Tl4ThTe4 [C2/m]
functional: r2SCAN+rVV10
energy above the convex hull: 11 meV/atom
E_coh per atom: 3.58 eV/atom
crystal density: 7.93 g/cm3
formation energy E_f calculated with spin–orbit coupling (SOC): -0.670 eV/atom

NaZnAsS3 [P21/m]
functional: r2SCAN+rVV10
energy above the convex hull: 103 meV/atom
E_coh per atom: 3.22 eV/atom
crystal density: 3.38 g/cm3

C₆H₁₄N₄O₂ [#15]
functional: r2SCAN+rVV10
energy above the convex hull: 60 meV/atom
E_coh per atom: 4.38 eV/atom
crystal density: 1.46 g/cm3

CrAsSe₃ [#62]
functional: r2SCAN+rVV10
energy above the convex hull: 0.0 meV/atom
E_coh per atom: 3.47 eV/atom
crystal density: 5.37 g/cm3